{"formula": "monoclinic Sr₂Ca₂Zn₂P₂BiSb", "sg": "Cm", "xc": "HSE06", "remark": "without LO-TO splitting", "ω_max(Γ) [cm^-1]": 272}
{"formula": "orthorhombic SnSrO₃", "sg": "Imma", "case": "under +2.25% shear between [010] and [100]", "xc": "r²SCAN+D3(BJ)", "remark": "without LO-TO splitting", "ω_max(Γ) [cm^-1]": 774}
{"formula": "monoclinic Al₂GaInP₂Sb₂", "sg": "P2", "xc": "PET-OMat-S (machine-learned potential)", "remark": "without LO-TO splitting", "ω_max(Γ) [cm^-1]": 366}
{"formula": "tetragonal Zr₂GeP₃", "sg": "P-4m2", "xc": "PBEsol", "remark": "without LO-TO splitting", "ω_max(Γ) [cm^-1]": 305}
{"formula": "Cu6MgAl", "sg": "Fm-3m", "xc": "HISS+SOC", "remark": "without LO-TO splitting", "ω_max(Γ) [cm^-1]": 311}
{"formula": "orthorhombic CuAgLa₂", "sg": "Pmn2₁", "xc": "SevenNet-0 (machine-learned potential)", "remark": "doubtful: it relaxed to a cell whose proportions differ from the given one's by over 8%; without LO-TO splitting", "ω_max(Γ) [cm^-1]": 114}
{"formula": "rhombohedral ordered Cd₀.₄Zn₀.₆O", "sg": "R3m", "xc": "SevenNet-0 (machine-learned potential)", "remark": "without LO-TO splitting", "ω_max(Γ) [cm^-1]": 542}
{"formula": "trigonal Pb₃Cd₃S₂Se₄", "sg": "P3m1", "xc": "SevenNet-0 (machine-learned potential)", "remark": "without LO-TO splitting", "ω_max(Γ) [cm^-1]": 232}
{"formula": "In4GeSb2Te", "sg": "I-42m", "xc": "r²SCAN+rVV10", "remark": "without LO-TO splitting", "ω_max(Γ) [cm^-1]": 232}
{"formula": "trigonal AlGeP", "sg": "P3m1", "xc": "LDA", "remark": "without LO-TO splitting", "ω_max(Γ) [cm^-1]": 443}
{"formula": "tetragonal TiCs₃F₇", "sg": "P4/mbm", "xc": "r²SCAN", "remark": "without LO-TO splitting", "ω_max(Γ) [cm^-1]": 605}
{"formula": "tetragonal Ag₂InAu", "sg": "P4/mmm", "xc": "PET-OMat-S (machine-learned potential)", "remark": "without LO-TO splitting", "ω_max(Γ) [cm^-1]": 134}